Simulation summary

Formula	Space group	Method	Remark	Result
Ca2AlBiO6	Fm-3m	DFT (r2SCAN)	-	volume of the conventional unit cell (40 atoms) 481.5 Å³
MgPd4O8	R-3m, rhombohedral	DFT (PBEsol)	-	unit-cell volume (hexagonal axes, Z = 3) 483.2 Å³; volume per atom 12.39 Å³
Sn2VO3(BO3)	P1, triclinic	r²SCAN+rVV10	-	volume of the unit cell (10 atoms) 133.1 Å³
cubic HfO2	-	DFT (LDA)	-	conventional cell volume (12 atoms) 124.2 Å³; volume per atom 10.35 Å³
Co8TiSe18	R-3m	r²SCAN+rVV10	-	conventional cell volume (hexagonal axes) 1488 Å³; number of atoms in the cell 81
Co8AgPd	C2/m, monoclinic	hybrid DFT (HSE06)	doubtful: the cell isn't fully relaxed	unit cell volume 261.3 Å³; number of formula units Z 2
RbZnAs	P63/mmc, hexagonal	DFT (r2SCAN)	-	cell volume (6 atoms) 170.0 Å³
chalcopyrite LiInTe2	I-42d	DFT (PBEsol)	-	unit cell volume (Z = 4) 518.3 Å³; volume per atom 32.39 Å³